DFT results

Compound  Symmetry  Functional  Isochoric heat capacity (50 K) [J/(mol K)]  Isochoric heat capacity (100 K) [J/(mol K)]  Isochoric heat capacity (200 K) [J/(mol K)]  Isochoric heat capacity (298 K) [J/(mol K)]  Isochoric heat capacity (600 K) [J/(mol K)]  Isochoric heat capacity (1000 K) [J/(mol K)]  expt.
TiTa(PO₄)₃  R3c, #161  r2SCAN  42  107  207  270  362  398  -
V₄SiSe₄S₄  F-43m, #216  r2SCAN  60  157  255  289  315  321  -
Mg₂MnTaO₆  P1, #1  r2SCAN+U  17  61  142  186  230  242  -
Y₂SnTe₄  C2/m, #12  r2SCAN+rVV10  95.2  144.9  165.9  170.8  173.6  174.3  -
pyrochlore gadolinium iridate (Gd2Ir2O7)  -  r2SCAN  38  91  169  212  255  267  -
caesium iodate (CsIO₃)  Pmn2₁, #31  r2SCAN  45.0  69.5  91.0  102.5  117.0  121.5  -
AuInO₂  R-3m, #166  r2SCAN  24.8  42.8  68.0  81.6  94.4  97.6  -
Mg₂ZnMnO₄  I-42m, #121  r2SCAN+U  20.0  56.8  118.4  152.8  185.6  194.4  -
Ba₂LaO₃  Immm, #71  r2SCAN  42.6  88.8  127.2  138.6  147.0  148.8  -
divanadium pentoxide (V₂O₅)  C2/m, #12  r2SCAN+rVV10  17.5  49.7  97.3  123.9  156.1  167.3  V2O5 (Pmmn): heat capacity 127.7 J/(mol K) (298 K)
half-Heusler VCoSn  -  r2SCAN  13.8  38.4  61.5  68.4  73.2  74.1  -
Cu₃VO₆  Cmc2₁, #36  r2SCAN  38  84  150  187  229  241  -
Mg₂HfO₄  Fd-3m, #227  r2SCAN  14.0  44.1  100.8  130.9  161.0  169.4  -
Tl6SBr4  P4/mnc  r2SCAN+rVV10  200  248  267  271  274  274  -
BaAu₂S₂  I4₁/amd, #141  r2SCAN+rVV10  61.5  85.5  108.5  116.5  122.5  124.0  -
PdSbTe  P2₁3, #198  r2SCAN  32.1  57.9  69.9  72.6  74.4  74.7  -
Y₄FeGa₁₂  Im-3m, #229  r2SCAN  141  299  386  406  420  422  -
GaGeSe  R-3m, #166  r2SCAN+rVV10  23.1  46.2  64.5  69.9  73.5  74.4  -
B2 CoGa  Pm-3m  r2SCAN  8.4  27.4  42.2  46.2  49.0  49.6  -
C5H9N2NaO6  P-1  r2SCAN+rVV10  60  122  202  264  386  460  -
NaCoRuCl₆  C2, #5  r2SCAN+U  63.0  135.0  192.6  208.8  220.5  223.2  -
Y₂Ag₂Se₃S  Cm, #8  r2SCAN  84.0  147.2  183.2  192.0  197.6  199.2  -
BiSnO₂F  P2₁/m, #11  r2SCAN  30.0  59.5  93.5  107.5  120.0  123.0  -
(ClO₂)BF₄  Cc, #9  r2SCAN+rVV10  41.6  77.6  115.2  138.4  173.6  188.8  -